Calculated properties

## Ga4Zn3Ba2Ge in P-4m2, #115
r2SCAN meta-GGA results
unit-cell volume: 220.0 Å³
number of atoms in the cell: 10
volume per atom: 22.00 Å³

## Ta4HfAs5 in R3m, #160
r2SCAN+rVV10 results
unit-cell volume (hexagonal axes, Z = 3): 530.1 Å³

## InScS2 in P6_3/mmc, #194
r2SCANh results
unit-cell volume (Z = 2): 180.3 Å³

## GaAl3O6 in R3, #146
MACE-MPA-0 (machine-learned potential) results
unit-cell volume (hexagonal axes): 270.9 Å³
number of atoms in the cell: 30

## ZnRbSb2 in P4/nmm, #129
r2SCAN+rVV10 results
unit-cell volume: 253.4 Å³
number of atoms in the cell: 8

## MnCrTa4 in P4/mmm, #123
r2SCAN meta-GGA results
unit-cell volume: 93.90 Å³
number of atoms in the cell: 6

## CuLiO2 in C2/m, #12
r2SCAN meta-GGA results
unit-cell volume (Z = 2): 74.40 Å³
volume per atom: 9.300 Å³

## Ta4W3Mo4 in C2/m
DFT (PBEsol) results
unit-cell volume (22 atoms): 355.2 Å³

## LaIrZnSnSi in P4/nmm
r2SCAN meta-GGA results
unit-cell volume: 205.8 Å³
number of formula units Z: 2

## Sb4SeSTe4 in Pm, #6
DFT-LDA results
unit-cell volume: 288.9 Å³
number of formula units Z: 1

## InGa2P3 in I-4m2
PET-MAD-S 1.6 (machine-learned potential) results
unit-cell volume (Z = 2): 263.5 Å³

## RhCo4Hf5 in P4/mmm, #123
r2SCAN meta-GGA results
unit-cell volume (Z = 1): 162.1 Å³
volume per atom: 16.21 Å³